CrPSe4 (C2/m, monoclinic) | r2SCAN+rVV10 | energy above the convex hull: 0.0 meV atom⁻¹ | energy of cohesion: 3.44 eV/atom | D_calc: 4.70 g/cm^3
potassium gallium antimonide K2GaSb2 (Pnma, orthorhombic) | r2SCAN+rVV10 | energy above the convex hull: 0.0 meV atom⁻¹ | energy of cohesion: 2.62 eV/atom | D_calc: 3.70 g/cm^3 | formation energy per atom including spin-orbit coupling: -0.530 eV/atom [lab value: K2GaSb2 (orthorhombic): density 3.64 g/cm³ (calculated from X-ray cell)]
ferrous hydroxychloride (C2/m, monoclinic) | r2SCAN+U | energy above the convex hull: 0.0 meV atom⁻¹ | D_calc: 3.20 g/cm^3
Yb(OH)3 (R-3) | r2SCAN | energy above the convex hull: 0.0 meV atom⁻¹ | energy of cohesion: 4.44 eV/atom | D_calc: 5.40 g/cm^3 | formation energy per atom including spin-orbit coupling: -1.948 eV/atom [lab value: Yb(OH)3 (phase not stated): density 6.46 g/cm³ (single crystal, X-ray)]
Cs4B2O5 (Cm, monoclinic) | r2SCAN | energy above the convex hull: 23 meV atom⁻¹ | energy of cohesion: 4.83 eV/atom | D_calc: 4.35 g/cm^3
potassium lithium strontium chloride KLiSrCl4 (P21/m, monoclinic) | r2SCAN+rVV10 | energy above the convex hull: 46 meV atom⁻¹ | energy of cohesion: 3.87 eV/atom | D_calc: 2.52 g/cm^3
BaCa6O(PO4)4 (R-3m, rhombohedral) | r2SCAN | energy above the convex hull: 0.0 meV atom⁻¹ | energy of cohesion: 5.90 eV/atom | D_calc: 3.53 g/cm^3
lithium strontium molybdenum oxide Li3Sr2MoO6 (C2/m, monoclinic) | r2SCAN+U | energy above the convex hull: 95 meV atom⁻¹ | D_calc: 4.27 g/cm^3
ruthenium molybdenum telluride RuMo2Te4 (P-1, triclinic) | r2SCAN+rVV10 | energy above the convex hull: 0.0 meV atom⁻¹ | energy of cohesion: 4.46 eV/atom | D_calc: 7.57 g/cm^3 | formation energy per atom including spin-orbit coupling: -0.349 eV/atom
CoGa2IO8 (Cmmm, orthorhombic) | r2SCAN | energy above the convex hull: 37 meV atom⁻¹ | energy of cohesion: 4.06 eV/atom | D_calc: 6.16 g/cm^3 | formation energy per atom including spin-orbit coupling: -1.186 eV/atom
WTe3O12 (P2, monoclinic) | r2SCAN | energy above the convex hull: 73 meV atom⁻¹ | energy of cohesion: 4.26 eV/atom | D_calc: 5.94 g/cm^3 | formation energy per atom including spin-orbit coupling: -1.187 eV/atom
cesium lithium yttrium sulfide CsLi3Y2S5 (Cmcm, orthorhombic) | r2SCAN | energy above the convex hull: 0.0 meV atom⁻¹ | energy of cohesion: 4.56 eV/atom | D_calc: 3.27 g/cm^3
potassium neodymium promethium telluride K3NdPm2Te6 (C2/m, monoclinic) | r2SCAN+rVV10 (remark: 4f levels left out) | energy above the convex hull: 0.0 meV atom⁻¹ | D_calc: 4.98 g/cm^3 | formation energy per atom including spin-orbit coupling: -1.661 eV/atom
sodium yttrium neptunium selenide Na2Y2NpSe6 (C2/m, monoclinic) | r2SCAN+rVV10 | energy above the convex hull: 35 meV atom⁻¹ | energy of cohesion: 4.78 eV/atom | D_calc: 5.16 g/cm^3 | formation energy per atom including spin-orbit coupling: -1.860 eV/atom
rubidium strontium manganese iodide Rb2SrMnI6 (R-3, rhombohedral) | r2SCAN+U+rVV10 | energy above the convex hull: 43 meV atom⁻¹ | D_calc: 4.17 g/cm^3 | formation energy per atom including spin-orbit coupling: -1.477 eV/atom
Y2GeNbN5 (Cmc21) | r2SCAN | energy above the convex hull: 4 meV atom⁻¹ | energy of cohesion: 5.98 eV/atom | D_calc: 6.31 g/cm^3
strontium calcium tin bromide SrCa2SnBr8 (P2/m, monoclinic) | r2SCAN+rVV10 | energy above the convex hull: 35 meV atom⁻¹ | energy of cohesion: 3.74 eV/atom | D_calc: 3.78 g/cm^3 | formation energy per atom including spin-orbit coupling: -1.922 eV/atom
Cs3Sr2Br5Cl2 (I4/mmm, tetragonal) | r2SCAN+rVV10 | energy above the convex hull: 73 meV atom⁻¹ | energy of cohesion: 3.67 eV/atom | D_calc: 3.47 g/cm^3
RbHg2PaBr6 (P21/c) | r2SCAN+rVV10 | energy above the convex hull: 91 meV atom⁻¹ | energy of cohesion: 3.10 eV/atom | D_calc: 5.27 g/cm^3 | formation energy per atom including spin-orbit coupling: -1.280 eV/atom
thallium cadmium plutonium sulfide Tl3CdPu2S6 (C2/m, monoclinic) | r2SCAN+rVV10 | energy above the convex hull: 22 meV atom⁻¹ | energy of cohesion: 4.06 eV/atom | D_calc: 7.57 g/cm^3 | formation energy per atom including spin-orbit coupling: -1.166 eV/atom
α-zinc sulfate | r2SCAN | energy above the convex hull: 0.0 meV atom⁻¹ | energy of cohesion: 4.20 eV/atom | D_calc: 3.91 g/cm^3 [lab value: cohesive energy 2389 kJ/mol, or 4.1267 eV per atom (atomisation enthalpy at 298 K), density 3.883 g/cm³ (zinkosite, 298 K)]
cesium thallium bromide Cs2TlBr5 (Pnma, orthorhombic) | r2SCAN+rVV10 | energy above the convex hull: 5 meV atom⁻¹ | energy of cohesion: 2.80 eV/atom | D_calc: 4.83 g/cm^3 | formation energy per atom including spin-orbit coupling: -1.377 eV/atom
chromium niobium fluoride CrNbF6 (P-1, triclinic) | r2SCAN+U | energy above the convex hull: 30 meV atom⁻¹ | D_calc: 3.72 g/cm^3
Sr2CaCu6(BO3)6 (C2, monoclinic) | r2SCAN+U | energy above the convex hull: 32 meV atom⁻¹ | D_calc: 3.99 g/cm^3
C17H16ClNO2 (P-1) | r2SCAN+rVV10 | energy above the convex hull: 229 meV atom⁻¹ | energy of cohesion: 5.00 eV/atom | D_calc: 1.41 g/cm^3
magnesium molybdate (P2/c, monoclinic) | r2SCAN | energy above the convex hull: 62 meV atom⁻¹ | energy of cohesion: 5.55 eV/atom | D_calc: 4.18 g/cm^3
Rb2PuHCl6 (P-1, triclinic) | r2SCAN+rVV10 | energy above the convex hull: 92 meV atom⁻¹ | energy of cohesion: 3.57 eV/atom | D_calc: 3.59 g/cm^3 | formation energy per atom including spin-orbit coupling: -1.996 eV/atom
RbCuFe2Cl8 (C2/m) | r2SCAN+U+rVV10 | energy above the convex hull: 62 meV atom⁻¹ | D_calc: 2.85 g/cm^3
scandium indium fluoride ScInF4 (C2/c, monoclinic) | r2SCAN | energy above the convex hull: 16 meV atom⁻¹ | energy of cohesion: 5.10 eV/atom | D_calc: 4.04 g/cm^3
KNaTiF6 (P312) | r2SCAN | energy above the convex hull: 17 meV atom⁻¹ | energy of cohesion: 4.80 eV/atom | D_calc: 2.52 g/cm^3
SrMnF4 (Cmcm) | r2SCAN+U | energy above the convex hull: 87 meV atom⁻¹ | D_calc: 3.87 g/cm^3
Rb2Y2PaS6 (C2/m) | r2SCAN+rVV10 | energy above the convex hull: 12 meV atom⁻¹ | energy of cohesion: 5.35 eV/atom | D_calc: 3.93 g/cm^3 | formation energy per atom including spin-orbit coupling: -2.102 eV/atom